Calculated properties

| formula | symmetry | case | method | remark | result |
|---|---|---|---|---|---|
| HfZrO4 | Pc | Al on Hf's site next to Al on Zr's site, an ordered alloy | HSE06 hybrid DFT | - | metastable charge-state transition level (−2/−1) referenced to the VBM 1.09 eV; metastable charge-state transition level (−2/−1) under the CBM 4.49 eV |
| rutile GeO2 | P42/mnm | N on O's site next to interstitial H | PBE0 | N_O–H_i(+4) may not be converged | metastable charge-state transition level (+4/+5) referenced to the VBM 0.46 eV |